DFT results

Formula & Symmetry & Functional & Result \\
\hline
layered perovskite Rb$_{2}$MgF$_{4}$ & - & PET-MAD-S 1.6 (machine-learned potential) & unit-cell volume (Z = 2) 226.1 Å³ \\
hexagonal Ni5 Si3 & P6$_{3}$/mcm, hexagonal & r²SCAN & unit-cell volume (16 atoms) 177.9 Å³ \\
delafossite copper gallium oxide & - & r²SCAN & unit-cell volume (hexagonal axes, Z = 3) 131.7 Å³ \\
cubic Bi1 Fe1 Pa1 & F$\bar{4}$3m, cubic & r²SCAN & unit-cell volume 272.2 Å³; number of formula units Z 4 \\
Ca2SnTe3 & Immm & MS0 & unit-cell volume 394.9 Å³; number of formula units Z 2; volume per atom 32.91 Å³ \\
hexagonal Pt1 Si1 Zn2 & P6$_{3}$/mmc, hexagonal & BEEF-vdW & unit-cell volume (Z = 2) 125.9 Å³ \\
monoclinic Cd1 S2 Zn1 & Cm, monoclinic & PET-MAD-S 1.6 (machine-learned potential) & unit-cell volume 356.1 Å³; number of formula units Z 4 \\
orthorhombic Au1 Mg3 Zn2 & Amm2, orthorhombic & DFT-LDA & unit-cell volume 194.9 Å³; number of atoms in the cell 12 \\
tetragonal Au2 Sn2 Sr1 & I4/mmm, tetragonal & r²SCAN & unit-cell volume 253.3 Å³; number of formula units Z 2 \\
Ti4WIr & P-3m1 & r²SCAN & unit-cell volume 94.32 Å³; number of formula units Z 1 \\
Ru2FeSn & Fm-3m & MACE-MPA-0 (machine-learned potential) & unit-cell volume (16 atoms) 243.1 Å³ \\
monoclinic Ag1 Cu1 In4 & C2/m, monoclinic & r²SCAN & unit-cell volume 255.7 Å³; number of formula units Z 2 \\